Computed values

FeMgMoO₄ (Imma) by r2SCAN+U -> cell volume (Z = 4) 320.3 Å³, volume per atom 11.44 Å³